Simulation summary

Tl2MnTe2 [R-3m] was studied in HSE06+D3, where its atomic volume equals 29.4 Å³ per atom.
rhombohedral In₂Sn₅ [R3̄m] was studied in r2SCAN, where its reflectivity (450 nm) equals 89 %, its reflectivity (550 nm) equals 87 %, its reflectivity (633 nm) equals 84 % and its reflectivity (650 nm) equals 85 %.